At the MACE-MPA-0 (machine-learned potential) level, potassium yttrium hafnium oxide (KYHf$_{2}$O$_{6}$) (Fm$\bar{3}$m, #225) shows a cell volume of 553.5 Å³ and a number of atoms in the cell of 40.
At the DFT (PBEsol) level, NaNbO$_{6}$PbSr (F$\bar{4}$3m, #216) shows a unit-cell volume of 547.2 Å³, a number of atoms in the cell of 40 and a volume per atom of 13.68 Å³.
At the DFT (LDA) level, the Rh-Ni-Cu-Al compound RhNiCuAl$_{3}$ (P4mm, #99) shows a unit cell volume (6 atoms) of 73.81 Å³ and a volume per atom of 12.30 Å³.
According to DFT (r2SCAN), zirconium ruthenium aluminum carbide (Zr$_{4}$RuAlC$_{2}$) (P$\bar{6}$m2, #187) has a unit cell volume of 131.9 Å³, a number of atoms in the cell of 8 and a volume per atom of 16.48 Å³.
At the WC level, Ga3AlSb2As2 (Fmm2) shows a volume of the conventional unit cell of 824.6 Å³, a number of formula units Z of 4 and a volume per atom of 25.77 Å³.
At the DFT (r2SCAN) level, the Zr-Ti-Mo-Pd compound ZrTiMoPd (F$\bar{4}$3m, #216) shows a conventional cell volume (Z = 4) of 269.9 Å³.
According to optPBE-vdW, rock-salt gallium telluride (Fm$\bar{3}$m, #225) has a unit-cell volume (8 atoms) of 212.9 Å³.
At the r²SCAN+rVV10 level, tin oxide (Sn$_{3}$O$_{2}$) (P2/m, #10) shows a unit cell volume of 1446 Å³ and a number of atoms in the cell of 80.
At the DFT (r2SCAN) level, the Ir-Rh-Co compound IrRhCo$_{2}$ (I$\bar{4}$m2, #119) shows a conventional cell volume (Z = 2) of 100.7 Å³.
At the DFT (PBE) level, Au$_{2}$BiSb (P4/mmm, #123) shows a unit-cell volume (4 atoms) of 97.25 Å³ and a volume per atom of 24.31 Å³.
According to OFR2, TiO2 (C2/m) has a unit cell volume of 209.0 Å³ and a number of formula units Z of 6.
According to DFT (PBEsol), lanthanum arsenide (F$\bar{4}$3m, #216) has a conventional cell volume (8 atoms) of 303.6 Å³.